Simulation summary

rVV10 run on HfOSn (No. 156) finished: formation energy = -1.59 eV/atom
r2SCAN run on Co₃O₈Zn₂ (No. 186) finished: formation energy = -1.29 eV/atom
r2SCAN run on Ca₂La₃ (No. 166) finished: formation energy = 0.02 eV/atom
r2SCAN run on CsBaAs (P4/nmm) finished: formation energy = -0.96 eV/atom
r2SCAN run on As₂FeTi₄Zr₂ (No. 38) finished: formation energy = -0.58 eV/atom
r2SCAN run on Zr2AuAl2 (P4/mbm) finished: formation energy = -0.64 eV/atom
r2SCAN+U run on copper(II) ferrite (CuFe₂O₄) (No. 91) finished: formation energy = -1.41 eV/atom [measured: CuFe2O4 (phase not stated): formation enthalpy = -231.35 kcal/mol (298 K)]
PET-OMat-S+D3(BJ) (machine-learned potential) run on Ag₄Ba₂S₅SeSn₂Te₂ (No. 1) finished: formation energy = -0.73 eV/atom
BEEF-vdW run on GeNbZr (No. 139) (remark: doubtful: it includes the strain energy of another functional's geometry) finished: formation energy = -0.68 eV/atom
SevenNet-l3i5 (machine-learned potential) run on C₄CdInZn₂Zr₈ (No. 44) finished: formation energy = -0.62 eV/atom
r2SCAN+rVV10 run on V2Sn3S6Se4 (P3m1) finished: formation energy = -0.65 eV/atom
r2SCAN+rVV10 run on BiNa₃Se₃ (No. 198) finished: formation energy = -1.00 eV/atom
r2SCAN run on MgO₆RuSr₂ (No. 148) finished: formation energy = -2.38 eV/atom
PET-OMAD-S (machine-learned potential) run on CaAl2La (Fm-3m) finished: formation energy = -0.30 eV/atom
r2SCAN run on Ca₃Sb₄Y₂ (No. 76) finished: formation energy = -1.29 eV/atom
r2SCAN+U run on CaFeO3 (Pnma) finished: formation energy = -2.23 eV/atom